| Formula | Space group | Theory | Bulk elastic modulus [GPa] |
|---|---|---|---|
| lanthanum copper silicide (LaCuSi2) | Cmcm, no. 63 | r2SCAN meta-GGA | 100 |
| chromium titanium molybdenum oxide (CrTiMoO6) | P4_2nm, no. 102 | r²SCAN+U | 237 |
| MgAg2SiSe4 | I-42m | DFT (PBEsol) | 57 |
| Sc-Mn-Cu-Pt compound ScMnCuPt | F-43m, no. 216 | HISS | 119 |
| Sc-Zn-Ga compound Sc4Zn3Ga | R-3m, no. 166 | r2SCAN meta-GGA | 84 |
| Mn-V-Co-In compound MnVCo6In4 | C2/m, no. 12 | DFT (PBEsol) | 164 |
| Cd2HgZnSTe3 | Amm2, no. 38 | Stillinger-Weber (force field) | 50 |
| GdCoB2 | Cc | PET-OMat-S (machine-learned potential) | 132 |
| C17H19ClN2O3 | C2, no. 5 | r²SCAN+rVV10 | 17 |
| Sr-Mg-Au compound SrMg5Au2 | Immm, no. 71 | r2SCAN meta-GGA | 47 |
| Cd2SeTe | P3m1 | DFT (PBEsol) | 46 |
| Sr-Ga-Sn compound Sr2Ga2Sn3 | C2/m, no. 12 | r2SCAN meta-GGA | 44 |
| magnesium iron hydride (Mg5Fe3H20) | I-4, no. 82 | r2SCAN meta-GGA | 62 |
| Ti-Zn-Al compound TiZnAl2 | P4/mmm, no. 123 | r2SCAN meta-GGA | 117 |
| calcium silver tin telluride (Ca6Ag2SnTe3) | C2/m, no. 12 | r²SCAN+rVV10 | 34 |
| Pt-Au-In compound PtAuIn | Imma, no. 74 | DFT (PBEsol) | 128 |